With r2SCAN meta-GGA, we obtain for Cu4InZr (space group F-43m) an electric field gradient Vzz at Zr of 0.00 ×10²¹ V/m², an electric field gradient Vzz at Cu of -5.32 ×10²¹ V/m², a Cu quadrupolar asymmetry parameter ηQ of 0.00, a magnitude of CQ(Cu) of 28.3 MHz, a highest zero-field quadrupole resonance frequency of the Cu nuclei of 14.1 MHz and an electric field gradient Vzz at In of 0.00 ×10²¹ V/m². With r2SCAN meta-GGA, we obtain for B2Co5MgY2 (space group P4/mbm) an electric field gradient Vzz at B of 0.25 ×10²¹ V/m², a B quadrupolar asymmetry parameter ηQ of 0.05, a magnitude of CQ(B) of 0.245 MHz and a highest zero-field quadrupole resonance frequency of the B nuclei of 0.122 MHz. Calculations on Ga3La2Rh4 (space group Cmce) with r2SCAN meta-GGA yield an electric field gradient Vzz at La of 7.04 ×10²¹ V/m², a La quadrupolar asymmetry parameter ηQ of 0.06, a magnitude of CQ(La) of 35.1 MHz and a highest zero-field quadrupole resonance frequency of the La nuclei of 7.51 MHz. With r2SCAN meta-GGA, we obtain for CaIrO6Sr3 (space group R-3c) an electric field gradient Vzz at Sr of -5.60 ×10²¹ V/m², a Sr quadrupolar asymmetry parameter ηQ of 0.53, a magnitude of CQ(Sr) of 41.3 MHz, a highest zero-field quadrupole resonance frequency of the Sr nuclei of 6.73 MHz, an electric field gradient Vzz at Ca of -5.76 ×10²¹ V/m² and a Ca quadrupolar asymmetry parameter ηQ of 0.08.